Calculated properties

DFT (LDA) gives AlSn₂GeC₃N (Pm) an energy relative to the composition-weighted average of AlSn₃C₃N and AlGe₃C₃N in their Pm forms of 0.971 meV atom⁻¹.